DFT results

crystal; symmetry; method; result
CrPt2Cu; Pmmm; r2SCAN with spin–orbit coupling; μ_orb of Cr (spins ∥ c) 0.093 μB
MnFe₂Ir; P4/mmm; r2SCAN with spin–orbit coupling; "μ_orb of Mn (spins ∥ c) 0.051 μB; μ_orb of Fe (spins ∥ c) 0.065 μB; orbital moment per Mn atom (M ∥ a) 0.030 μB; orbital moment per Fe atom (M ∥ a) 0.074 μB"
Fe₅Ni₂; I4/mmm; r2SCAN with spin–orbit coupling; "μ_orb of Ni (spins ∥ c) 0.066 μB; orbital moment per Ni atom (M ∥ a) 0.055 μB"
Fe₅Pt₄Au; P4/mmm; r2SCAN with spin–orbit coupling; "μ_orb of Au (spins ∥ c) 0.027 μB; orbital moment per Au atom (M ∥ a) 0.043 μB"
V₆FeRu; Pm3̄; r2SCAN with spin–orbit coupling; orbital moment per Fe atom (M ∥ a) 0.031 μB
Fe₅Co₂; I4/mmm; r2SCAN with spin–orbit coupling; "μ_orb of Co (spins ∥ c) 0.066 μB; orbital moment per Co atom (M ∥ a) 0.067 μB"
Ta₄FePt; P4/mcc; r2SCAN with spin–orbit coupling; "μ_orb of Ta (spins ∥ c) -0.011 μB; orbital moment per Ta atom (M ∥ a) -0.005 μB; orbital moment per Fe atom (M ∥ a) 0.050 μB; orbital moment per Pt atom (M ∥ a) 0.008 μB"
BaCo₂AsP; I4mm; r2SCAN with spin–orbit coupling; μ_orb of Co (spins ∥ c) 0.009 μB
CoNi6Rh2; C2/m; r2SCAN with spin–orbit coupling; μ_orb of Co (spins ∥ b) 0.072 μB
Sc₃Hf₃FeBi₂; P6̄2m; r2SCAN with spin–orbit coupling; μ_orb of Sc (spins ∥ c) -0.003 μB
CoIrCuSi; F-43m; r2SCAN with spin–orbit coupling; μ_orb of Si (spins ∥ [110]) 0.000 μB
VNi₃Pd₁₂; P4/mmm; r2SCAN with spin–orbit coupling; "μ_orb of V (spins ∥ c) -0.002 μB; orbital moment per V atom (M ∥ a) 0.003 μB"
cubic inverse perovskite Ba₃SnN; -; r2SCAN with spin–orbit coupling; orbital moment per N atom (M ∥ a) -0.013 μB
CrTiO₄; C2/m; r2SCAN with spin–orbit coupling; "Cr orbital magnetic moment (spin quantization axis along [0.17 0 1]) -0.044 μB; Ti orbital magnetic moment (spin quantization axis along [0.17 0 1]) -0.002 μB; μ_orb of Cr (spins ∥ b) -0.034 μB; μ_orb of Ti (spins ∥ b) -0.003 μB"
PdCr₂Se₄; Fd3̄m; r2SCAN with spin–orbit coupling; "orbital moment per Pd atom (M ∥ a) 0.044 μB; orbital moment per Cr atom (M ∥ a) -0.006 μB; orbital moment per Se atom (M ∥ a) 0.003 μB"
La₂HfFe₉; R3̄m; r2SCAN with spin–orbit coupling; μ_orb of La (spins ∥ c) -0.014 μB
FeNi; C2/m; r2SCAN with spin–orbit coupling; μ_orb of Ni (spins ∥ b) 0.047 μB
TiMnCoGa; Pmmm; r2SCAN with spin–orbit coupling; "μ_orb of Co (spins ∥ c) 0.064 μB; orbital moment per Co atom (M ∥ a) 0.050 μB"
CsCl-type ScCo; -; r2SCAN with spin–orbit coupling; "μ_orb of Co (spins ∥ c) 0.039 μB; orbital moment per Co atom (M ∥ a) 0.041 μB"
Mn₂Fe₄Ge₂C; Fmmm; r2SCAN with spin–orbit coupling; μ_orb of C (spins ∥ b) 0.001 μB
Fe₂NiIr; Cmmm; r2SCAN with spin–orbit coupling; μ_orb of Fe (spins ∥ b) 0.059 μB
Zr₂TiNb; Fm3̄m; r2SCAN with spin–orbit coupling; "orbital moment per Ti atom (M ∥ a) -0.023 μB; orbital moment per Nb atom (M ∥ a) -0.031 μB"
ScNi₄Ir; F4̄3m; r2SCAN with spin–orbit coupling; "orbital moment per Sc atom (M ∥ a) -0.003 μB; orbital moment per Ni atom (M ∥ a) 0.016 μB; orbital moment per Ir atom (M ∥ a) 0.129 μB"
CuC₄N₁₀H₁₀Cl₂; P1̄; r2SCAN with spin–orbit coupling; "Cu orbital magnetic moment (spin quantization axis along [1 −0.45 0.70]) 0.015 μB; Cu orbital magnetic moment (spin quantization axis along [−0.02 1 0.50]) 0.028 μB"
CrTiS₃; R3̄; r2SCAN with spin–orbit coupling; "μ_orb of Ti (spins ∥ c) -0.014 μB; orbital moment per Ti atom (M ∥ a) -0.009 μB"
L12 Mn₃Ir; -; r2SCAN with spin–orbit coupling; orbital moment per Mn atom (M ∥ a) 0.027 μB
Mn6FeCo; P4/mmm; r2SCAN with spin–orbit coupling; "μ_orb of Fe (spins ∥ c) 0.020 μB; μ_orb of Co (spins ∥ c) 0.046 μB"
Hf₂Ni₉Cu; P4/mmm; r2SCAN with spin–orbit coupling; "μ_orb of Hf (spins ∥ c) -0.002 μB; μ_orb of Cu (spins ∥ c) 0.004 μB; orbital moment per Hf atom (M ∥ a) -0.002 μB; orbital moment per Cu atom (M ∥ a) 0.001 μB"
CaFe₂Ga₂C; P4/mmm; r2SCAN with spin–orbit coupling; μ_orb of Fe (spins ∥ c) 0.027 μB
Ta₃FeRu₄; Pmmm; r2SCAN with spin–orbit coupling; orbital moment per Fe atom (M ∥ a) 0.066 μB
CoZnSn; Cmcm; r2SCAN with spin–orbit coupling; μ_orb of Co (spins ∥ c) 0.052 μB
La12Co6Zn; Im-3; r2SCAN with spin–orbit coupling; "μ_orb of Co (spins ∥ c) 0.040 μB; orbital moment per Co atom (M ∥ a) 0.039 μB"